Formula, Space group, Method, Formation energy from the elements [eV per atom]
CaTm2O4, Pnma, DFT-r2SCAN, -3.7